Crystal & Symmetry & Theory & net magnetization [μB/atom] \\
\hline
LiTa3O8 & P21/c & r2SCAN & 0.00 \\
rhombohedral PtSbTe$_3$ & R$\bar{3}$m & r2SCAN+D4 & 0.00 \\
rhombohedral LuCu$_2$Zn$_2$P$_3$ & R$\bar{3}$m & r2SCAN & 0.00 \\
tetragonal CrVWO$_6$ & P4$_2$nm & r2SCAN & 0.00 \\
orthorhombic Ca$_2$MoO$_4$ & Pbca & r2SCAN+U & 0.00 \\
orthorhombic Co$_5$Al$_6$ & Immm & r2SCAN & 0.00 \\
trigonal Fr$_2$NpF$_6$ & P$\bar{3}$m1 & r2SCAN+U & 0.33 \\
monoclinic Hf$_3$FeGe$_3$ & C2/m & r2SCAN & 0.00 \\